Calculated properties

Formula & Symmetry & Method & Result \\
\hline
Mg8TiBe8Sn15P32 & P-4 & r2SCANh & unit-cell volume 1413 Å³; number of formula units Z 1; volume per atom 22.08 Å³ \\
orthorhombic ZnAlON & Pmc2$_{1}$, No. 26 & HSE06+D3 & volume of the conventional unit cell 86.40 Å³; number of formula units Z 2 \\
tetragonal TiWO$_{5}$ & I4mm, No. 107 & DFT (PBE) & cell volume V 247.4 Å³; number of atoms in the cell 14 \\
cubic ErPt$_{2}$ & Fd$\bar{3}$m, No. 227 & rev-vdW-DF2 & cell volume V 440.4 Å³; number of formula units Z 8 \\
tetragonal Os$_{2}$TaAl & P4/mmm, No. 123 & DFT (r2SCAN) & unit cell volume (Z = 1) 59.16 Å³ \\
NiAs-type AuSn & - & PBE+D3(BJ) & cell volume (Z = 2) 92.54 Å³ \\
BaCaRu2O6 & Imm2 & DFT (PBE) & unit cell volume (20 atoms) 252.2 Å³; volume per atom 12.61 Å³ \\
triclinic Cu$_{2}$ZnSnSTeSe$_{2}$ & P1, No. 1 & PET-OMat-S (machine-learned potential) & volume of the conventional unit cell 193.6 Å³; number of formula units Z 1; volume per atom 24.20 Å³ \\